ZnNaF4 (P21/c, #14)
functional: r2SCAN
mean Bader basin volume (Na): 8.3 Å³
mean Bader basin volume (Zn): 7.5 Å³
mean Bader basin volume (F): 14.9 Å³

C16H12Cd3N2O16 (P-1)
functional: r2SCAN+rVV10
electron density of states mass: 4.9 m_e
effective density of conduction states at 300 K: 2.7e+20 per cm³
distance to the next conduction band: 0.32 eV
hole mass: 5.3 m_e
hole density of states mass: 5.8 m_e
effective density of valence states at 300 K: 3.5e+20 per cm³